tetragonal HfPt2Ag (I4/mmm) by PBEsol => conventional cell volume 130.0 Å³, number of atoms in the cell 8